Simulation summary

Q: What does r²SCAN give for Al2SnTe4 (C2)?
A: The theoretical density is 4.62 g/cc, the energy above the convex hull of competing phases is 63 meV per atom and the E_coh is 3.21 eV atom⁻¹.

Q: What does r2SCAN+U+rVV10 give for CuFeCl4 (Cmcm)?
A: The theoretical density is 3.38 g/cc.

Q: What does r2SCAN+U give for Ce2Mo3O10 (I4/mmm)?
A: The theoretical density is 6.24 g/cc, the energy above the convex hull of competing phases is 151 meV per atom and the N(EF) is 0.07 per eV per atom.

Task: estimate the r²SCAN result for Na10Hg2O7 (Fmm2).
Answer: theoretical density 3.98 g/cc, energy above the convex hull of competing phases 99 meV per atom and E_coh 2.84 eV atom⁻¹

Experiment gives CoO (rock salt, Fm-3m) a density of 6.44 g/cm³ (303 K, X-ray density).
Task: estimate the r2SCAN+U result for wurtzite CoO.
Answer: theoretical density 5.21 g/cc and energy above the convex hull of competing phases -89 meV per atom

Task: estimate the r²SCAN result for Sr3RuMoO7 (I4mm).
Answer: theoretical density 5.95 g/cc, energy above the convex hull of competing phases 98 meV per atom, E_coh 5.58 eV atom⁻¹ and N(EF) 0.22 per eV per atom

Q: What does r²SCAN give for CrZrF6 (I4/mmm)?
A: The theoretical density is 3.07 g/cc, the energy above the convex hull of competing phases is 55 meV per atom and the E_coh is 5.31 eV atom⁻¹.

As measured, InOF (Fddd) has a density of 6.6 g/cm³.
Task: estimate the r²SCAN result for InOF (Fddd).
Answer: theoretical density 6.27 g/cc, energy above the convex hull of competing phases 68 meV per atom and E_coh 4.28 eV atom⁻¹

Task: estimate the r²SCAN result for SrRhSn (P4/nmm).
Answer: theoretical density 6.62 g/cc, E_coh 4.18 eV atom⁻¹ and N(EF) 0.73 per eV per atom

Q: What does r²SCAN give for ZrTiSb (I4/mmm)?
A: The theoretical density is 7.01 g/cc and the N(EF) is 0.57 per eV per atom.

Task: estimate the r²SCAN result for HoPd2Ge (Pnma).
Answer: theoretical density 10.39 g/cc, energy above the convex hull of competing phases -10 meV per atom and N(EF) 0.32 per eV per atom

Q: What does r²SCAN give for AgAu3Sn (P21/m) (no spin)?
A: The theoretical density is 14.58 g/cc, the E_coh is 3.32 eV atom⁻¹ and the N(EF) is 0.29 per eV per atom.

When ZrFe2 (Fd-3m) is measured, the density is 7614 kg/m³ (C15 Laves, polycrystal, theoretical density from lattice constant, XRD).
Q: What does PBE give for cubic Laves phase ZrFe2?
A: The theoretical density is 7.76 g/cc, the energy above the convex hull of competing phases is -105 meV per atom, the E_coh is 5.64 eV atom⁻¹ and the N(EF) is 0.71 per eV per atom.

Task: estimate the PBEsol result for Pd5Cu10Sn3 (I4mm).
Answer: theoretical density 9.98 g/cc and N(EF) 0.35 per eV per atom

Task: estimate the PBEsol result for Nb3O7 (I-4m2).
Answer: theoretical density 4.79 g/cc and N(EF) 0.30 per eV per atom

Task: estimate the r2SCAN+U result for CoV2O6 (C2/c).
Answer: theoretical density 4.57 g/cc and energy above the convex hull of competing phases 11 meV per atom

Measurements on FeOCl (Pmmn) find a density of 3.606 g/cm³ (single crystal, X-ray density).
Task: estimate the r2SCAN+U result for FeOCl (Pca21).
Answer: theoretical density 2.78 g/cc and energy above the convex hull of competing phases 82 meV per atom

Task: estimate the r2SCAN+rVV10 result for CsZr2Se4 (P2/m).
Answer: theoretical density 4.82 g/cc, E_coh 5.00 eV atom⁻¹ and N(EF) 0.37 per eV per atom

Q: What does r²SCAN give for La2Rh3Zn14 (R-3m)?
A: The theoretical density is 8.07 g/cc, the E_coh is 2.77 eV atom⁻¹ and the N(EF) is 0.48 per eV per atom.

Task: estimate the r2SCAN+rVV10 result for TlNb2O4N (P21/m).
Answer: theoretical density 6.25 g/cc, energy above the convex hull of competing phases 52 meV per atom and E_coh 6.20 eV atom⁻¹

Task: estimate the r2SCAN+rVV10 result for Na2FeSe2 (Ibam).
Answer: theoretical density 3.82 g/cc and E_coh 3.47 eV atom⁻¹

Task: estimate the r2SCAN+rVV10 result for KInBr2 (Pnma).
Answer: theoretical density 3.97 g/cc, energy above the convex hull of competing phases 37 meV per atom and E_coh 2.96 eV atom⁻¹

Task: estimate the r²SCAN result for YCuTeSe (Pnma).
Answer: theoretical density 5.74 g/cc, energy above the convex hull of competing phases 41 meV per atom and E_coh 4.45 eV atom⁻¹

Task: estimate the r²SCAN result for MgGeF6 (Pna21).
Answer: theoretical density 3.86 g/cc, energy above the convex hull of competing phases 31 meV per atom and E_coh 4.47 eV atom⁻¹

Task: estimate the r²SCAN result for Pt2Ge (Fm-3m).
Answer: theoretical density 15.50 g/cc, energy above the convex hull of competing phases 33 meV per atom, E_coh 5.47 eV atom⁻¹ and N(EF) 0.71 per eV per atom

Task: estimate the r²SCAN result for Cs2TeOF4 (Cmcm).
Answer: theoretical density 4.60 g/cc, energy above the convex hull of competing phases -58 meV per atom and E_coh 3.71 eV atom⁻¹

Q: What does r2SCAN+U give for Ni4Mn5O14 (P-1)?
A: The theoretical density is 5.47 g/cc and the energy above the convex hull of competing phases is 29 meV per atom.

Q: What does r2SCAN+rVV10 give for CsNdMo2O8 (Pccm)?
A: The theoretical density is 5.01 g/cc and the energy above the convex hull of competing phases is -29 meV per atom.

Experiment gives PdSe2 (distorted pyrite-type orthorhombic, Pbca) a density of 6.77 g/cm³.
Task: estimate the optB86b-vdW result for monoclinic PdSe2.
Answer: theoretical density 7.22 g/cc, energy above the convex hull of competing phases 9 meV per atom and N(EF) 0.21 per eV per atom

Q: What does r²SCAN give for CaTi(BO3)2 (R-3)?
A: The theoretical density is 3.27 g/cc, the energy above the convex hull of competing phases is 7 meV per atom and the E_coh is 6.66 eV atom⁻¹.

Task: estimate the r²SCAN result for ScAuGe (F-43m).
Answer: theoretical density 8.62 g/cc, energy above the convex hull of competing phases 11 meV per atom and E_coh 4.55 eV atom⁻¹

Q: What does PBE give for ZrNbMoB7 (R-3m)?
A: The theoretical density is 6.36 g/cc, the energy above the convex hull of competing phases is 29 meV per atom, the E_coh is 6.95 eV atom⁻¹ and the N(EF) is 0.24 per eV per atom.